Computed values

Li$_2$CoInO$_4$ (space group C2/m)
functional: HSE06
unit cell volume: 601.6 Å³
number of atoms in the cell: 64

MnB2 (space group Immm)
functional: r2SCAN
unit cell volume (Z = 6): 132.1 Å³

La$_5$Ag (space group P4/mmm)
functional: vdW-DF-cx
unit cell volume: 187.3 Å³
number of atoms in the cell: 6

ordered Si$_{0.5}$Ge$_{0.5}$ (space group R$\bar{3}$m)
functional: GFN1-xTB (tight binding)
unit cell volume (hexagonal axes): 278.0 Å³
number of atoms in the cell: 12

ordered Ga$_{0.5}$Al$_{0.5}$Sb$_{0.25}$As$_{0.75}$ (space group Amm2)
functional: GFN1-xTB (tight binding)
unit cell volume (16 atoms): 382.5 Å³

Mn$_2$Ni$_5$Al (space group Fmmm)
functional: r2SCAN
unit cell volume: 367.0 Å³
number of formula units Z: 4
volume per atom: 11.47 Å³

hannayite ((NH$_4$)$_2$Mg$_3$(HPO$_4$)$_4$·8H$_2$O)
functional: r2SCAN+rVV10
unit cell volume: 505.1 Å³
number of formula units Z: 1
volume per atom: 8.280 Å³

KYbBr$_3$ (space group Pm$\bar{3}$m)
functional: HSE06
unit cell volume: 179.5 Å³
number of formula units Z: 1